Q: What does r²SCAN give for Hf4Zn [I4/mmm]?
A: The zinc electric field gradient (Vzz) is -1.29 ×10²¹ V/m², the quadrupole asymmetry parameter for zinc is 0.00, the magnitude of the Zn quadrupole coupling constant is 3.80 MHz and the highest Zn NQR frequency is 1.14 MHz.

Q: What does r²SCAN give for HfCrAl [Imma, No. 74]?
A: The hafnium electric field gradient (Vzz) is 2.52 ×10²¹ V/m², the quadrupole asymmetry parameter for hafnium is 0.70, the magnitude of the Hf quadrupole coupling constant is 205 MHz, the highest Hf NQR frequency is 41.7 MHz, the chromium electric field gradient (Vzz) is 1.66 ×10²¹ V/m² and the quadrupole asymmetry parameter for chromium is 0.10.

Task: estimate the r²SCAN result for NiPdAl [P4/nmm, No. 129].
Answer: nickel electric field gradient (Vzz) 1.70 ×10²¹ V/m², quadrupole asymmetry parameter for nickel 0.00, magnitude of the Ni quadrupole coupling constant 6.64 MHz, highest Ni NQR frequency 3.32 MHz, palladium electric field gradient (Vzz) -6.07 ×10²¹ V/m² and quadrupole asymmetry parameter for palladium 0.00

Q: What does r2SCAN+rVV10 give for C3H5NO2SZn [P212121]?
A: The nitrogen electric field gradient (Vzz) is -5.78 ×10²¹ V/m², the quadrupole asymmetry parameter for nitrogen is 0.41, the magnitude of the N quadrupole coupling constant is 2.86 MHz, the highest N NQR frequency is 2.44 MHz, the zinc electric field gradient (Vzz) is 5.52 ×10²¹ V/m² and the quadrupole asymmetry parameter for zinc is 0.65.

Q: What does r2SCAN+rVV10 give for Ba3SrAu2 [C2/m, No. 12]?
A: The strontium electric field gradient (Vzz) is 1.08 ×10²¹ V/m², the magnitude of the Sr quadrupole coupling constant is 8.00 MHz and the highest Sr NQR frequency is 1.33 MHz.

Task: estimate the r2SCAN+rVV10 result for CuHfSnS3 [Pmma].
Answer: copper electric field gradient (Vzz) -2.87 ×10²¹ V/m², quadrupole asymmetry parameter for copper 0.80, magnitude of the Cu quadrupole coupling constant 15.3 MHz, highest Cu NQR frequency 8.42 MHz, hafnium electric field gradient (Vzz) -7.16 ×10²¹ V/m² and quadrupole asymmetry parameter for hafnium 0.25

Task: estimate the r2SCAN+rVV10 result for C10H12CdN2O8S2 [P21/c].
Answer: sulfur electric field gradient (Vzz) 0.83 ×10²¹ V/m², quadrupole asymmetry parameter for sulfur 0.50, magnitude of the S quadrupole coupling constant 1.40 MHz and highest S NQR frequency 0.727 MHz

Q: What does r2SCAN+rVV10 give for Rb2Ta3Cl9 [C2/m, No. 12]?
A: The rubidium electric field gradient (Vzz) is -3.83 ×10²¹ V/m², the quadrupole asymmetry parameter for rubidium is 0.48, the magnitude of the Rb quadrupole coupling constant is 12.4 MHz and the highest Rb NQR frequency is 6.41 MHz.